First-principles data

We ran r2SCAN on Co2Pt2GeSi (P4mm) and found that its distance to the convex hull is 119 meV/atom, its cohesive energy is 5.21 eV atom⁻¹, its D(EF) is 0.50 per eV per atom, its unrenormalized Sommerfeld coefficient γ0 is 7.08 mJ/(mol K²), its crystallographic density Dx is 12.8 g/cc and its formation enthalpy with spin-orbit coupling is -0.290 eV atom⁻¹.

We ran r²SCAN+U on MnHfSb2O8 (Cmmm) and found that its entropy of lattice vibrations at 50 K is 12 J/(mol K), its entropy of lattice vibrations at 100 K is 49 J/(mol K), its entropy of lattice vibrations at 200 K is 139 J/(mol K), its entropy of lattice vibrations at 298 K is 220 J/(mol K), its entropy of lattice vibrations at 600 K is 397 J/(mol K) and its entropy of lattice vibrations at 1000 K is 542 J/(mol K).

When Zr2TiNi3PdAs4 (Pm) is calculated with r2SCAN, the distance to the convex hull is 42 meV/atom, the cohesive energy is 4.97 eV atom⁻¹, the D(EF) is 0.21 per eV per atom, the unrenormalized Sommerfeld coefficient γ0 is 5.4 mJ/(mol K²) and the crystallographic density Dx is 7.61 g/cc.

When VSn2 (P6422) is calculated with PBEsol+DMFT, the coefficient of the T-linear term in the electronic heat capacity is 16.047 mJ/(mol K²).

We ran r2SCAN on K2(HF)4(HF2)F (P21/c) and found that its entropy of lattice vibrations at 50 K is 42 J/(mol K), its entropy of lattice vibrations at 100 K is 122 J/(mol K), its entropy of lattice vibrations at 200 K is 241 J/(mol K), its entropy of lattice vibrations at 298 K is 323 J/(mol K), its entropy of lattice vibrations at 600 K is 497 J/(mol K) and its entropy of lattice vibrations at 1000 K is 645 J/(mol K).

We ran PBEsol+DMFT on RuIr2Si2 (P-3m1) and found that its coefficient of the T-linear term in the electronic heat capacity is 7.520 mJ/(mol K²).

When HfZrRuCo (F-43m) is calculated with PBEsol+DMFT, the coefficient of the T-linear term in the electronic heat capacity is 17.236 mJ/(mol K²).

We ran r²SCAN, harmonic, at constant volume on Ti3Ni11H2 (Cmmm) and found that its constant-volume heat capacity at 298 K (r2SCAN, harmonic approximation) is 339 J/(mol K).